Computed values

Within PBEsol, hexagonal NbN (No. 189) is found to have a unit cell volume of 67.38 Å³ and a number of atoms in the cell of 6. Within LDA, cubic Ni (No. 225) is found to have a volume of the conventional unit cell (4 atoms) of 40.15 Å³.